Calculated properties

orthorhombic BiSeCl [Pnma] by r²SCAN shifted to the HSE06 gap + spin-orbit coupling => calculated absorption onset energy minus bandgap 0.08 eV, photon energy hν at the 10 per micron onset of direct absorption 2.50 eV, direct absorption coefficient at 589 nm 2.8 per μm, ideal PCE at 0.5 μm absorber thickness (direct transitions only) 23.3 %
Gd3MoO7 [Pnma] by r²SCAN+U shifted to the HSE06 gap => calculated absorption onset energy minus bandgap 0.45 eV, photon energy hν at the 10 per micron onset of direct absorption 3.84 eV, direct absorption coefficient at 589 nm 0.45 per μm, ideal PCE at 0.5 μm absorber thickness (direct transitions only) 12.8 %
CuCdPdO4 [Imma] by r²SCAN shifted to the HSE06 gap => calculated absorption onset energy minus bandgap 0.64 eV, photon energy hν at the 10 per micron onset of direct absorption 2.93 eV, direct absorption coefficient at 589 nm 0.00 per μm, ideal PCE at 0.5 μm absorber thickness (direct transitions only) 9.2 %
orthorhombic TiAg₂Tl₂Se₄ [C222] by r²SCAN+rVV10 shifted to the HSE06 gap => calculated absorption onset energy minus bandgap 0.38 eV, photon energy hν at the 10 per micron onset of direct absorption 2.43 eV, direct absorption coefficient at 589 nm 0.00 per μm, ideal PCE at 0.5 μm absorber thickness (direct transitions only) 13.5 %
monoclinic Bi₂Sr₂O₂S₃ [C2/m] by r²SCAN shifted to the HSE06 gap + spin-orbit coupling => calculated absorption onset energy minus bandgap 0.11 eV, ideal PCE at 0.5 μm absorber thickness (direct transitions only) 25.7 %
BaIn2P2 [P21/c] by r²SCAN+rVV10 shifted to the HSE06 gap => calculated absorption onset energy minus bandgap 0.27 eV, photon energy hν at the 10 per micron onset of direct absorption 2.25 eV, direct absorption coefficient at 589 nm 4.8 per μm, ideal PCE at 0.5 μm absorber thickness (direct transitions only) 20.6 %
tetragonal WOsLiO₆ [P4₂nm] by r²SCAN shifted to the HSE06 gap => calculated absorption onset energy minus bandgap 0.20 eV, photon energy hν at the 10 per micron onset of direct absorption 2.13 eV, direct absorption coefficient at 589 nm 6.7 per μm, ideal PCE at 0.5 μm absorber thickness (direct transitions only) 18.8 %
orthorhombic CoLiN [Pnma] by r²SCAN shifted to the HSE06 gap => calculated absorption onset energy minus bandgap 0.12 eV, photon energy hν at the 10 per micron onset of direct absorption 1.27 eV, direct absorption coefficient at 589 nm 72 per μm, ideal PCE at 0.5 μm absorber thickness (direct transitions only) 28.9 %
Ca5Cr3O12Cl [P63] by r²SCAN+U shifted to the HSE06 gap => calculated absorption onset energy minus bandgap 0.02 eV, photon energy hν at the 10 per micron onset of direct absorption 4.83 eV, direct absorption coefficient at 589 nm 0.00 per μm, ideal PCE at 0.5 μm absorber thickness (direct transitions only) 7.7 %
hexagonal Ru₂CaBa₃O₉ [P6₃/mmc] by r²SCAN shifted to the HSE06 gap => calculated absorption onset energy minus bandgap 0.08 eV, photon energy hν at the 10 per micron onset of direct absorption 3.01 eV, direct absorption coefficient at 589 nm 0.00 per μm, ideal PCE at 0.5 μm absorber thickness (direct transitions only) 6.8 %
monoclinic Co₂Ca₃O₆ [C2/c] by r²SCAN+U shifted to the HSE06 gap => calculated absorption onset energy minus bandgap 0.11 eV, photon energy hν at the 10 per micron onset of direct absorption 3.39 eV, direct absorption coefficient at 589 nm 0.00 per μm, ideal PCE at 0.5 μm absorber thickness (direct transitions only) 7.5 %
Ca2YNpN4 [P2/m] by r²SCAN shifted to the HSE06 gap => calculated absorption onset energy minus bandgap 0.03 eV, photon energy hν at the 10 per micron onset of direct absorption 2.40 eV, direct absorption coefficient at 589 nm 4.4 per μm, ideal PCE at 0.5 μm absorber thickness (direct transitions only) 27.2 %